Calculated properties

Formula; Space group; Functional; Result
Y2Rh12Ge7; P-6; r2SCAN; "energy above hull (E_hull) 0.0 meV/atom; cohesive energy per atom 5.55 eV atom⁻¹; electronic density of states at the Fermi level N(E_F) 0.34 per eV per atom; unrenormalized Sommerfeld coefficient γ_0 16.6 mJ/(mol K²); ρ 9.75 g/cm^3"
Nb2Pd9Al; P4/mmm; r2SCAN; "energy above hull (E_hull) 45 meV/atom; cohesive energy per atom 4.92 eV atom⁻¹; electronic density of states at the Fermi level N(E_F) 0.69 per eV per atom; unrenormalized Sommerfeld coefficient γ_0 19.4 mJ/(mol K²); ρ 10.77 g/cm^3"
HfFe4B; P6/mmm; r2SCAN; "energy above hull (E_hull) 155 meV/atom; cohesive energy per atom 5.38 eV atom⁻¹; electronic density of states at the Fermi level N(E_F) 0.49 per eV per atom; unrenormalized Sommerfeld coefficient γ_0 6.96 mJ/(mol K²); ρ 9.44 g/cm^3; ΔH_f (incl. SOC) -0.179 eV atom⁻¹"
MgPd4Ag; C2/m; r2SCAN; "energy above hull (E_hull) 79 meV/atom; cohesive energy per atom 3.76 eV atom⁻¹; electronic density of states at the Fermi level N(E_F) 0.45 per eV per atom; unrenormalized Sommerfeld coefficient γ_0 6.30 mJ/(mol K²); ρ 9.89 g/cm^3"
NpSi3; Pm-3m; r2SCAN; "energy above hull (E_hull) 113 meV/atom; cohesive energy per atom 4.89 eV atom⁻¹; electronic density of states at the Fermi level N(E_F) 0.48 per eV per atom; unrenormalized Sommerfeld coefficient γ_0 4.56 mJ/(mol K²); ρ 8.24 g/cm^3; ΔH_f (incl. SOC) -0.307 eV atom⁻¹"
BiRhRuO6; P42nm; r2SCAN; "energy above hull (E_hull) 80 meV/atom; cohesive energy per atom 4.49 eV atom⁻¹; electronic density of states at the Fermi level N(E_F) 0.10 per eV per atom; unrenormalized Sommerfeld coefficient γ_0 2.16 mJ/(mol K²); ρ 7.97 g/cm^3; ΔH_f (incl. SOC) -0.987 eV atom⁻¹"
Pt5CdP; P4/mmm; r2SCAN; "energy above hull (E_hull) 0.0 meV/atom; cohesive energy per atom 5.11 eV atom⁻¹; electronic density of states at the Fermi level N(E_F) 0.39 per eV per atom; unrenormalized Sommerfeld coefficient γ_0 6.51 mJ/(mol K²); ρ 16.9 g/cm^3; ΔH_f (incl. SOC) -0.371 eV atom⁻¹"
Ni8N; Fm-3m; r2SCAN; "energy above hull (E_hull) 79 meV/atom; cohesive energy per atom 4.59 eV atom⁻¹; electronic density of states at the Fermi level N(E_F) 1.18 per eV per atom; unrenormalized Sommerfeld coefficient γ_0 25.11 mJ/(mol K²); ρ 8.80 g/cm^3"
Fe3Ni2Rh3; Immm; r2SCAN; "energy above hull (E_hull) 38 meV/atom; cohesive energy per atom 5.10 eV atom⁻¹; electronic density of states at the Fermi level N(E_F) 0.40 per eV per atom; unrenormalized Sommerfeld coefficient γ_0 7.52 mJ/(mol K²); ρ 9.69 g/cm^3"
Nb2Ni5Te6; P-1; r2SCAN; "energy above hull (E_hull) 28 meV/atom; cohesive energy per atom 4.19 eV atom⁻¹; electronic density of states at the Fermi level N(E_F) 0.46 per eV per atom; unrenormalized Sommerfeld coefficient γ_0 14.0 mJ/(mol K²); ρ 7.15 g/cm^3; ΔH_f (incl. SOC) -0.361 eV atom⁻¹"
MgIrCu; Imma; r2SCAN; "energy above hull (E_hull) 43 meV/atom; cohesive energy per atom 4.47 eV atom⁻¹; electronic density of states at the Fermi level N(E_F) 0.50 per eV per atom; unrenormalized Sommerfeld coefficient γ_0 3.54 mJ/(mol K²); ρ 10.32 g/cm^3; ΔH_f (incl. SOC) -0.231 eV atom⁻¹"
YbAs2O6; P-31m; r2SCAN; "energy above hull (E_hull) 107 meV/atom; cohesive energy per atom 4.66 eV atom⁻¹; electronic density of states at the Fermi level N(E_F) 0.33 per eV per atom; unrenormalized Sommerfeld coefficient γ_0 6.93 mJ/(mol K²); ρ 6.64 g/cm^3; ΔH_f (incl. SOC) -1.905 eV atom⁻¹"
TaPtCu; Imm2; r2SCAN; "energy above hull (E_hull) 29 meV/atom; cohesive energy per atom 6.28 eV atom⁻¹; electronic density of states at the Fermi level N(E_F) 0.41 per eV per atom; unrenormalized Sommerfeld coefficient γ_0 2.88 mJ/(mol K²); ρ 16.46 g/cm^3; ΔH_f (incl. SOC) -0.433 eV atom⁻¹"
BaAg2In6; P4/mmm; r2SCAN; "energy above hull (E_hull) 116 meV/atom; cohesive energy per atom 2.66 eV atom⁻¹; electronic density of states at the Fermi level N(E_F) 0.33 per eV per atom; unrenormalized Sommerfeld coefficient γ_0 7.02 mJ/(mol K²); ρ 7.23 g/cm^3"
Ag2PbIrCl8; P2/m; r2SCAN+rVV10; "energy above hull (E_hull) 36 meV/atom; cohesive energy per atom 3.15 eV atom⁻¹; electronic density of states at the Fermi level N(E_F) 0.52 per eV per atom; unrenormalized Sommerfeld coefficient γ_0 14.8 mJ/(mol K²); ρ 5.17 g/cm^3; ΔH_f (incl. SOC) -0.840 eV atom⁻¹"
BiInS2; P2; r2SCAN+rVV10; "energy above hull (E_hull) 49 meV/atom; cohesive energy per atom 3.37 eV atom⁻¹; electronic density of states at the Fermi level N(E_F) 0.13 per eV per atom; unrenormalized Sommerfeld coefficient γ_0 1.20 mJ/(mol K²); ρ 6.44 g/cm^3; ΔH_f (incl. SOC) -0.523 eV atom⁻¹"
Nb4MoGe3; I4/mcm; r2SCAN; "energy above hull (E_hull) 0.0 meV/atom; cohesive energy per atom 5.86 eV atom⁻¹; electronic density of states at the Fermi level N(E_F) 0.60 per eV per atom; unrenormalized Sommerfeld coefficient γ_0 11.28 mJ/(mol K²); ρ 8.73 g/cm^3"
TiRhPt; P63/mmc; r2SCAN; "energy above hull (E_hull) 45 meV/atom; cohesive energy per atom 6.13 eV atom⁻¹; electronic density of states at the Fermi level N(E_F) 0.62 per eV per atom; unrenormalized Sommerfeld coefficient γ_0 4.38 mJ/(mol K²); ρ 12.99 g/cm^3; ΔH_f (incl. SOC) -0.852 eV atom⁻¹"
CoNi2PtN; P4/mmm; r2SCAN; "energy above hull (E_hull) 53 meV/atom; cohesive energy per atom 4.93 eV atom⁻¹; electronic density of states at the Fermi level N(E_F) 0.80 per eV per atom; unrenormalized Sommerfeld coefficient γ_0 9.45 mJ/(mol K²); ρ 11.82 g/cm^3; ΔH_f (incl. SOC) -0.024 eV atom⁻¹"
MgPd6Cu2; P-3m1; r2SCAN; "energy above hull (E_hull) 58 meV/atom; cohesive energy per atom 4.01 eV atom⁻¹; electronic density of states at the Fermi level N(E_F) 0.79 per eV per atom; unrenormalized Sommerfeld coefficient γ_0 16.83 mJ/(mol K²); ρ 10.17 g/cm^3"
MgNiGe; I4/mmm; r2SCAN; "energy above hull (E_hull) 29 meV/atom; cohesive energy per atom 3.75 eV atom⁻¹; electronic density of states at the Fermi level N(E_F) 0.55 per eV per atom; unrenormalized Sommerfeld coefficient γ_0 3.90 mJ/(mol K²); ρ 5.54 g/cm^3"
Y5GeAs4; I4/m; r2SCAN; "energy above hull (E_hull) 56 meV/atom; cohesive energy per atom 5.19 eV atom⁻¹; electronic density of states at the Fermi level N(E_F) 0.36 per eV per atom; unrenormalized Sommerfeld coefficient γ_0 8.5 mJ/(mol K²); ρ 5.47 g/cm^3"
LaAu4Si2; Cmmm; r2SCAN; "energy above hull (E_hull) 0.0 meV/atom; cohesive energy per atom 4.38 eV atom⁻¹; electronic density of states at the Fermi level N(E_F) 0.31 per eV per atom; unrenormalized Sommerfeld coefficient γ_0 5.11 mJ/(mol K²); ρ 12.21 g/cm^3; ΔH_f (incl. SOC) -0.544 eV atom⁻¹"
Cu4S2Cl5; P-1; r2SCAN; "energy above hull (E_hull) 19 meV/atom; cohesive energy per atom 3.12 eV atom⁻¹; electronic density of states at the Fermi level N(E_F) 0.24 per eV per atom; unrenormalized Sommerfeld coefficient γ_0 6.3 mJ/(mol K²); ρ 3.29 g/cm^3"
Fe4Ru8GaSi3; R-3m; r2SCAN; "energy above hull (E_hull) 0.0 meV/atom; cohesive energy per atom 5.77 eV atom⁻¹; electronic density of states at the Fermi level N(E_F) 0.64 per eV per atom; unrenormalized Sommerfeld coefficient γ_0 24.3 mJ/(mol K²); ρ 9.63 g/cm^3"
LaCo2Si; R-3m; r2SCAN; "energy above hull (E_hull) 99 meV/atom; cohesive energy per atom 4.89 eV atom⁻¹; electronic density of states at the Fermi level N(E_F) 0.78 per eV per atom; unrenormalized Sommerfeld coefficient γ_0 7.40 mJ/(mol K²); ρ 6.38 g/cm^3"
RuAl5; I4/mcm; r2SCAN; "energy above hull (E_hull) 59 meV/atom; cohesive energy per atom 4.39 eV atom⁻¹; electronic density of states at the Fermi level N(E_F) 0.42 per eV per atom; unrenormalized Sommerfeld coefficient γ_0 5.94 mJ/(mol K²); ρ 3.95 g/cm^3"
Ac3SiSe2; Immm; r2SCAN+rVV10; "energy above hull (E_hull) 0.0 meV/atom; cohesive energy per atom 5.40 eV atom⁻¹; electronic density of states at the Fermi level N(E_F) 0.31 per eV per atom; unrenormalized Sommerfeld coefficient γ_0 4.38 mJ/(mol K²); ρ 7.38 g/cm^3; ΔH_f (incl. SOC) -1.766 eV atom⁻¹"
Fe2NiPt5; Pbam; r2SCAN; "energy above hull (E_hull) 7 meV/atom; cohesive energy per atom 5.59 eV atom⁻¹; electronic density of states at the Fermi level N(E_F) 0.58 per eV per atom; unrenormalized Sommerfeld coefficient γ_0 10.96 mJ/(mol K²); ρ 16.82 g/cm^3; ΔH_f (incl. SOC) -0.278 eV atom⁻¹"
Ag3NiBr2F6; C2/m; r2SCAN+U; "energy above hull (E_hull) 113 meV/atom; electronic density of states at the Fermi level N(E_F) 0.19 per eV per atom; unrenormalized Sommerfeld coefficient γ_0 5.5 mJ/(mol K²); ρ 5.50 g/cm^3"
Y8GeAs4S3; R-3m; r2SCAN; "energy above hull (E_hull) 9 meV/atom; cohesive energy per atom 5.51 eV atom⁻¹; electronic density of states at the Fermi level N(E_F) 0.21 per eV per atom; unrenormalized Sommerfeld coefficient γ_0 8.0 mJ/(mol K²); ρ 5.20 g/cm^3"
Mg3Pt4Al; P4/mmm; r2SCAN; "energy above hull (E_hull) 9 meV/atom; cohesive energy per atom 4.90 eV atom⁻¹; electronic density of states at the Fermi level N(E_F) 0.27 per eV per atom; unrenormalized Sommerfeld coefficient γ_0 5.04 mJ/(mol K²); ρ 12.01 g/cm^3; ΔH_f (incl. SOC) -0.934 eV atom⁻¹"